Crystal, Symmetry, Theory, Result
tetragonal AgTe2Y, No. 113, r²SCAN, cell volume V 239.4 Å³; number of atoms in the cell 8; volume per atom 29.92 Å³
orthorhombic Ni5Ru, No. 59, r²SCAN, unit cell volume 134.9 Å³; number of atoms in the cell 12; volume per atom 11.24 Å³
rhombohedral CdPbSe2, No. 166, revPBE, conventional cell volume (hexagonal axes) 332.6 Å³; number of atoms in the cell 12
rhombohedral SSb2Te2, No. 160, PBE+D3, unit cell volume (hexagonal axes) 445.2 Å³; number of formula units Z 3; volume per atom 29.68 Å³